[RPBE] TiMoN (R3m): volume of the unit cell (hexagonal axes, 9 atoms) = 112.5 Å³, volume per atom = 12.50 Å³
[r2SCAN+rVV10] Ge4Te3Se (R3m): unit cell volume (hexagonal axes) = 633.6 Å³, number of atoms in the cell = 24
[PBE] tetragonal Ti₄IrNi₃ (No. 123): unit cell volume = 112.1 Å³, number of atoms in the cell = 8
[PBEsol] tetragonal Cs₂CuAuI₆ (No. 139): unit-cell volume = 767.2 Å³, number of formula units Z = 2
[PBEsol] Mn13Fe3 (Amm2) (remark: doubtful): volume of the unit cell = 337.4 Å³, number of atoms in the cell = 32
[r²SCAN] Zn4O3S (Pmn21): cell volume V = 215.4 Å³, number of formula units Z = 2
[r²SCAN] ZrGe2SiO8 (Cmmm): volume of the conventional unit cell (24 atoms) = 234.6 Å³
[r²SCAN] triclinic V₃Cr₆Mo₃Ge₄ (No. 1): cell volume (16 atoms) = 207.2 Å³